Simulation summary

SnCd4Se4Te (#160), cell parameters taken from SnGe4Se4Te by r2SCAN+rVV10 -> density of states within about 0.2 eV of the Fermi energy 0.131 states/eV per atom